In experiments on BaS (Fm-3m), the formation enthalpy is -460 kJ/mol, or -2.384 eV/atom (298 K). PET-OMat-S (machine-learned potential) gives rock-salt barium sulphide an E_f of -2.09 eV atom⁻¹.
SevenNet-l3i5 (machine-learned potential) gives ordered Mg0.5Zn0.5Se (R-3m, #166) an E_f of -0.80 eV atom⁻¹.
r2SCAN predicts that SrEuNb2O6 (Fm-3m, #225) has an E_f of -3.07 eV atom⁻¹.
r2SCAN+rVV10 gives ThSn2Se4 (I-42d, #122) an E_f of -1.04 eV atom⁻¹.
r2SCAN+rVV10 gives InSiTe3 (R-3, #148) an E_f of -0.30 eV atom⁻¹.
HSEsol gives CsRbAu2I6 (Cm, #8) an E_f of -0.73 eV atom⁻¹.
r2SCAN+U gives Ca2Fe3Sb2O12 (C2/m, #12) an E_f of -2.01 eV atom⁻¹.
r2SCAN+rVV10 gives BaYI5 (P21/m, #11) an E_f of -1.75 eV atom⁻¹.
r2SCAN gives LaAuAl (P-6m2) an E_f of -0.79 eV atom⁻¹.
r2SCAN gives LiRhH3 (P63/mmc, #194) an E_f of -0.28 eV atom⁻¹.
r2SCAN predicts that Zr2Al (I4/mcm, #140) has an E_f of -0.36 eV atom⁻¹.
r2SCAN gives Cs2KAsO4 (Imm2, #44) an E_f of -1.83 eV atom⁻¹.
r2SCAN gives FeAsSe (P213, #198) an E_f of -0.16 eV atom⁻¹.
In experiments on NaWF6 (phase not stated), the formation enthalpy is -2211 kJ/mol, or -2.864 eV/atom (single crystal). r2SCAN+U gives NaWF6 (Immm, #71) an E_f of -2.90 eV atom⁻¹.
r2SCAN predicts that Zr2TiGeO8 (Cmm2, #35) has an E_f of -3.06 eV atom⁻¹.
PBE predicts that Rb2NaIO5 (I4mm) has an E_f of -1.06 eV atom⁻¹.